{"formula": "Mg2Ni6BC", "sg": "Fm-3m", "xc": "r2SCAN", "calculated density [g cm⁻³]": 6.38}
{"formula": "beta-gallium oxide", "sg": "C2/m", "case": "C–Hf complex (C_O–Hf_Ga)", "xc": "r2SCAN", "remark": "the host may rearrange around C_O–Hf_Ga(+3); the host may rearrange around C_O–Hf_Ga(+2)", "triple donor level (+3/+2) above E_v [eV]": 0.97}
{"formula": "AsO2Sb2", "sg": "C2/m", "xc": "rev-vdW-DF2", "average DOS within approximately ±0.2 eV of the Fermi level [states/eV per atom]": 0.035}
{"formula": "AgCl8Li2Np", "sg": "P-1", "xc": "r²SCAN+rVV10", "hole effective mass along a direction 11° from [1−10] [mₑ]": 4.5, "hole mass 20° off the ab-plane normal [mₑ]": 11, "hole effective mass along a direction 18° from [110] [mₑ]": 27}
{"formula": "Se2SnTa", "sg": "P-6m2", "case": "-2.25% uniaxial strain parallel to [1-100]", "xc": "r2SCAN", "lowest ω_opt(Γ) (< 0 if imaginary) [cm^-1]": 32.07}
{"formula": "hexagonal Ru7B3 (0001) deposited on hexagonal SrIn2P2 (0001)", "xc": "r²SCAN+rVV10", "remark": "this method failed a lab check: work of separation", "interface separation energy [J/m²]": 3.87}
{"formula": "Ag2BaO3SeSi", "sg": "Cmm2", "case": "+1% biaxial strain parallel to (100)", "xc": "HSE06", "calculated lowest direct bandgap [eV]": 1.575, "hole effective mass m_h* harmonically averaged over directions [mₑ]": 1.110, "strain-induced change in total energy [meV per atom]": 0.798, "half-trace of the in-plane stress tensor (compression negative) [GPa]": 0.691}
{"formula": "rutile-type cobalt(II) fluoride", "experiment": "bulk modulus = 102 GPa", "xc": "LAK", "bulk modulus B_0 [GPa]": 117}
{"formula": "Ti2PdC", "sg": "R3m", "xc": "r2SCAN", "interband imaginary permittivity ε″ at 0.5 eV": 71, "interband imaginary permittivity ε″ at 0.75 eV": 49, "interband imaginary permittivity ε″ at 1 eV": 36, "interband imaginary permittivity ε″ at 1.25 eV": 19, "interband imaginary permittivity ε″ at 1.5 eV": 15, "interband imaginary permittivity ε″ at 2 eV": 17}
{"formula": "WO3", "sg": "Pbcn", "case": "Sb on W's site", "xc": "r²SCAN with HSE06 band edges", "no-phonon line energy for electron trapping by the defect in charge state 0 [eV]": 2.07, "Franck–Condon shift for electron capture at charge 0 [eV]": 1.19, "average phonon energy for electron capture in charge state 0 [meV]": 54, "lower bound on the electron–phonon coupling strength (Huang–Rhys S) for electron capture at defect charge 0": 22.2, "classical energy barrier to non-radiative electron capture by the defect in charge state 0 [eV]": 0.16, "photoluminescence peak energy for radiative recombination of a conduction-band electron with the defect in charge state 0 [eV]": 0.87}
{"formula": "Al2Au3Cu2", "sg": "Immm", "xc": "r2SCAN", "electronic density of states N(E_F) with SO coupling [per eV per atom]": 0.20}
{"formula": "cubic SrS (100) on a hexagonal MoTe2 (0001) substrate", "xc": "r²SCAN+rVV10 with HSE06 band edges", "VBO (film relative to the substrate) [eV]": -0.267, "CBO (film relative to the substrate) [eV]": 1.94}